compound	symmetry	functional	result
Mo-Ir-Pt compound MoIrPt	#44	DFT (r2SCAN)	ε2 at 3 eV excluding the intraband (Drude) term 32; ε2 at 5 eV excluding the intraband (Drude) term 9.7
MnFeSi₂ (manganese iron silicide)	#123	DFT (r2SCAN)	ε2 at 0.5 eV excluding the intraband (Drude) term 11; ε2 at 0.75 eV excluding the intraband (Drude) term 7.0; ε2 at 1 eV excluding the intraband (Drude) term 9.2; ε2 at 1.25 eV excluding the intraband (Drude) term 11; ε2 at 1.5 eV excluding the intraband (Drude) term 14; ε2 at 2 eV excluding the intraband (Drude) term 11
Ni2GeP	Pnma	DFT (r2SCAN)	ε2 at 0.5 eV excluding the intraband (Drude) term 70; ε2 at 0.75 eV excluding the intraband (Drude) term 38; ε2 at 1 eV excluding the intraband (Drude) term 28; ε2 at 1.25 eV excluding the intraband (Drude) term 31; ε2 at 1.5 eV excluding the intraband (Drude) term 34; ε2 at 2 eV excluding the intraband (Drude) term 18
Ca-Ta-Ir-Al compound CaTaIr₂Al	#119	DFT (r2SCAN)	ε2 at 0.5 eV excluding the intraband (Drude) term 62; ε2 at 0.75 eV excluding the intraband (Drude) term 35; ε2 at 1 eV excluding the intraband (Drude) term 25; ε2 at 1.25 eV excluding the intraband (Drude) term 25; ε2 at 1.5 eV excluding the intraband (Drude) term 18; ε2 at 2 eV excluding the intraband (Drude) term 14